Crystal, Space group, Method, Result
padmaite (BiPdSe), -, DFT (PBEsol), cell volume (12 atoms) 264.8 Å³
scandium silicide (Sc3Si5), P-62m, DFT (PBEsol), unit cell volume 130.6 Å³; number of formula units Z 1
TiTaSn intermetallic, I4/mmm, rVV10, cell volume V (12 atoms) 240.5 Å³
lead antimonide (PbSb), R3m, DFT-LDA, unit-cell volume (hexagonal axes) 421.0 Å³; number of atoms in the cell 12
Zr2CoNi intermetallic, P-1, r2SCAN meta-GGA, volume of the conventional unit cell 129.9 Å³; number of formula units Z 2
Sr4MgAsP7, Cm, PET-OMAD-S (machine-learned potential), unit cell volume 629.9 Å³; number of formula units Z 2
beryllium lead cadmium sulfide (BePbCd2S4), I-42m, DFT (PBEsol), cell volume (Z = 2) 368.6 Å³; volume per atom 23.04 Å³
Bi2Ge2S5, Pnma, r2SCAN+rVV10, volume of the unit cell (Z = 4) 839.9 Å³
barium strontium titanium oxide (Ba5SrTi4O14), Amm2, DFT (PBEsol), cell volume V 666.1 Å³; number of formula units Z 2
3R-molybdenum(IV) telluride, -, r2SCAN+rVV10+SOC, "cell volume (hexagonal axes, Z = 3) 232.4 Å³"
barium scandium nickel phosphide (BaScNi4P4), P4/mmm, r2SCAN meta-GGA, unit cell volume (10 atoms) 155.3 Å³
lutetium tellurate, P321, r2SCAN meta-GGA, unit cell volume 353.2 Å³; number of atoms in the cell 27